DFT results

With PBEsol, we obtain for monoclinic C2Cu2N2SSe in Pm, No. 6 (1:1 superlattice) a mean electronic relative permittivity of 5.063 and a long-wavelength refractive index (mean over directions) of 2.250.
Calculations on orthorhombic CdHgMgS3 in Imm2, No. 44 with PBEsol (remark: doubtful) yield a mean electronic relative permittivity of 6.469, a mean lattice thermal conductivity at 300 K of 2.611 W/(m K), a mean lattice thermal conductivity at 300 K with a single isotope of each element of 2.659 W/(m K) and a long-wavelength refractive index (mean over directions) of 2.543.
With PBEsol, we obtain for triclinic AlCuInLiSTe3 in P1, No. 1 (remark: doubtful) a mean electronic relative permittivity of 8.748 and a long-wavelength refractive index (mean over directions) of 2.958.
With LDA, we obtain for trigonal CaO6PbSe in P312, No. 149 a mean electronic relative permittivity of 4.225, a long-wavelength refractive index (mean over directions) of 2.056, a birefringence (extraordinary less ordinary index) of -0.314 and a lowest optical phonon at the zone centre (negative if imaginary) of 89.38 cm⁻¹.
With PBEsol, we obtain for rhombohedral Bi2NaO6Y in R3, No. 146 (remark: doubtful) a mean electronic relative permittivity of 7.087 and a long-wavelength refractive index (mean over directions) of 2.662.
With PBEsol, we obtain for rhombohedral Ag3FTe in R3, No. 146 (remark: doubtful: two programs disagree under PBEsol) a mean electronic relative permittivity of 10.59 and a long-wavelength refractive index (mean over directions) of 3.254.